Within r2SCAN+rVV10 with HSE06 band edges, Fm-3m CaF2(111) covered by P-3m1 SnS2(0001) is found to have a ΔE_v (SnS2 relative to CaF2) of 1.92 eV and a ΔE_c (SnS2 relative to CaF2) of -5.28 eV.